When CuIn3N2S2 in P-4m2 is calculated with r²SCAN (remark: without LO-TO splitting), the highest zone-center phonon is 514 cm-1.

When PbZrO3 in Cm is calculated with r²SCAN (remark: without LO-TO splitting), the highest zone-center phonon is 758 cm-1.

When CaCo2SiSb in I4mm (-1.2% biaxial strain in the (001) plane) is calculated with r²SCAN (remark: without LO-TO splitting), the highest zone-center phonon is 400 cm-1.

When Cr3Ni in Cmmm is calculated with SevenNet-0 (machine-learned potential) (remark: doubtful: it relaxed to a cell whose proportions differ from the given one's by over 8%; without LO-TO splitting), the highest zone-center phonon is 317 cm-1.

When Ba2YZrO6 in C2/m ((001) biaxial strain, ε = +1.2%) is calculated with MACE-MPA-0 (machine-learned potential) (remark: without LO-TO splitting), the highest zone-center phonon is 655 cm-1.

When BaCu4As2 in Cmmm (at 5 GPa) is calculated with r²SCAN (remark: without LO-TO splitting), the highest zone-center phonon is 269 cm-1.

When ordered CuIn0.5Al0.5Se2 in I-4 ((001) biaxial strain, ε = +1.5%) is calculated with r²SCAN (remark: without LO-TO splitting), the highest zone-center phonon is 341 cm-1.

We ran PET-MAD-S 1.6 (machine-learned potential) on ordered GeS0.25Se0.25Te0.5 in R3m (at 1.5 GPa) (remark: without LO-TO splitting) and found that its highest zone-center phonon is 242 cm-1.